Computed values

| Crystal | Symmetry | Functional | Unit cell volume [Å³] | Number of formula units Z |
|---|---|---|---|---|
| AlCs2F6Li | P-3m1 | DFT-PBE | 176.9 | 1 |